With r²SCAN, we obtain for LaNi2Si [Cmcm] an elastic shear modulus of 36 GPa and an elastic modulus of 97 GPa.

Calculations on a configurationally random alloy of Ni0.75Cu0.25Nb2O6 [Pbcn] with r²SCAN+U yield a volume of 11.2 Å³ per atom.

With LDA, we obtain for TiSnPtTe6 [Cm] a DOS within ~0.2 eV of EF of 0.394 states/eV per atom.

With r²SCAN, we obtain for La5Ni2Au5 [C2/m] a mean atoms-in-molecules (AIM) charge on La of 1.51 e, a mean atoms-in-molecules (AIM) charge on Ni of -0.54 e and a mean atoms-in-molecules (AIM) charge on Au of -1.29 e.

With r²SCAN+rVV10 with HSE06 band edges, we obtain for the ZnSe (110)/AlP (110) heterojunction an Ev(ZnSe) - Ev(AlP) of 0.03 eV and an Ec(ZnSe) - Ec(AlP) of 0.11 eV.

With LDA, we obtain for SrRh2P2 [I4/mmm] a wavenumber of the lowest-lying optical phonon at the Brillouin zone centre (negative if imaginary) of 100.9 cm⁻¹.

With r²SCAN + spin-orbit coupling, we obtain for p-type transport in alpha-magnesium orthogermanate a thermopower at 600 K for a doping level of 1e+18 cm⁻³ of 757 μV/K, a thermopower at 600 K for a doping level of 1e+19 cm⁻³ of 559 μV/K, a thermopower at 600 K for a doping level of 1e+20 cm⁻³ of 362 μV/K and a thermopower at 600 K for a doping level of 1e+21 cm⁻³ of 176 μV/K.

Calculations on Li3Y3PaS8 [R-3m] with r²SCAN yield a mean atoms-in-molecules (AIM) charge on Li of 0.91 e, a mean atoms-in-molecules (AIM) charge on Y of 2.03 e, a mean atoms-in-molecules (AIM) charge on Pa of 2.21 e and a mean atoms-in-molecules (AIM) charge on S of -1.38 e.